Simulation summary

Task: estimate the DFT (PBEsol) result for InAl<sub>2</sub>PAs<sub>2</sub> (P3m1, no. 156) (-2.25% uniaxial strain along [1-100]).
Answer: lowest zone-centre optic mode frequency (negative when imaginary) 46.18 cm⁻¹, mean phonon thermal conductivity κ<sub>ph</sub> at a temperature of 300 K 16.39 W m-1 K-1, in-plane (⊥ c) lattice thermal conductivity at 300 K 19.52 W m-1 K-1, c-axis lattice thermal conductivity at 300 K 10.13 W m-1 K-1 and orientation-averaged phonon thermal conductivity at 300 K for isotopically pure material 16.40 W m-1 K-1

Q: What does DFT (PBEsol) give for InScN2 (P-4m2)?
A: The lowest zone-centre optic mode frequency (negative when imaginary) is 160.3 cm⁻¹, the average high-frequency dielectric constant is 6.888, the mean phonon thermal conductivity κ<sub>ph</sub> at a temperature of 300 K is 54.40 W m-1 K-1, the in-plane (⊥ c) lattice thermal conductivity at 300 K is 63.40 W m-1 K-1, the c-axis lattice thermal conductivity at 300 K is 36.38 W m-1 K-1 and the orientation-averaged phonon thermal conductivity at 300 K for isotopically pure material is 54.69 W m-1 K-1.